DFT results

monoclinic ZrS₃ (001) with an orthorhombic TiGe₂ (010) overlayer
functional: r²SCAN+rVV10
remark: this method failed a lab check: work of separation
work of separation per unit area: 0.457 J/m²